Computed values

We ran r2SCAN + SOC on holes in Sr5CaO6 [C2/m] and found that its maximum power factor per unit relaxation time (PF/τ) at 300 K is 43 ×10¹⁰ W/(m K² s), its maximum power factor per unit relaxation time (PF/τ) at 600 K is 74 ×10¹⁰ W/(m K² s) and its maximum power factor per unit relaxation time (PF/τ) at 900 K is 81 ×10¹⁰ W/(m K² s).

When CuMnAs(100) on a hexagonal Co(0001) substrate is calculated with r2SCAN+rVV10, the ideal work of separation is 2.92 J/m2, the shortest interatomic distance across the interface is 2.37 Å and the ΔΦ (film relative to the substrate) is -0.765 eV.